DFT results

Mg5TeSe4 [I-4m2], neutral Mg vacancy, site 4e at 0 0 0.19, Mg-rich by r2SCAN+rVV10 -> defect formation energy 4.4 eV
Cs2Mn3Te4 [No. 72], neutral V_Te, 36-atom host supercell, chemical potentials taken from the elemental phases by r2SCAN+rVV10 (remark: not the ground state; doubtful: it includes the strain energy of another functional's geometry) -> defect formation energy 3.5 eV